First-principles data

DFT (PBE) gives Be₅Na₂P₄ (space group P-4m2, No. 115) a magnetic moment of 0.00 μB per formula unit.
hybrid DFT (HSE06) gives Al₃As₄Ga (space group P-43m, No. 215) a total spin moment of 0.00 μB/formula unit.
DFT (LDA) gives LiN₂U (space group I4₁/amd, No. 141) (remark: other calculations of this phase find no net moment) a total spin moment of 1.00 μB/formula unit.
r2SCAN+U predicts that CrMgO₆Ti₂ (space group P1, No. 1) has a total magnetization of 0.00 μB per formula unit.
r2SCAN+SOC predicts that Au₂CoRu (space group I-4m2, No. 119) (remark: another spin order may be lower) has a total magnetic moment of 4.18 μB/formula unit.
DFT (PBEsol) predicts that In₅MnRh₆ (space group Cmmm, No. 65) (remark: other calculations of this phase find no net moment) has a total spin moment of 4.54 μB per formula unit.
DFT (r2SCAN) gives Mn₂O₇Pb₂ (space group Fd-3m, No. 227) a magnetic moment of 4.18 μB per formula unit.
r2SCAN+U predicts that Cl₄FeNa₃O (space group P2₁/m, No. 11) has a total spin moment of 0.00 μB/formula unit.
DFT (r2SCAN) predicts that PtAu (space group P4/mmm) has a magnetic moment of 0.00 μB/formula unit.
r2SCAN+rVV10 gives As₄Cs₂SnZn₃ (space group P4₂/mcm, No. 132) a magnetic moment of 0.00 μB per formula unit.
r2SCAN+rVV10 gives CsZnPO4 (space group Pnma) a magnetic moment of 0.00 μB per formula unit.
r2SCAN+rVV10 gives SrP (space group P-62m) a total spin moment of 0.00 μB/formula unit.
hybrid DFT (HSE06) gives FeNb₂O₉Pb₃ (space group P-3m1, No. 164) (remark: another spin order may be lower) a magnetic moment of 4.00 μB per formula unit.
DFT (PBEsol) predicts that Co₄GaInY₄ (space group C2/m, No. 12) (remark: another spin order may be lower) has a total spin moment of 0.79 μB per formula unit.
DFT (r2SCAN) gives Ge₂Tc₂Y (space group I4/mmm, No. 139) a total spin moment per formula unit of 2.57 μB.
DFT (r2SCAN) predicts that La3Co2Ge7 (space group Cmmm) has a total magnetic moment of 1.16 μB/formula unit.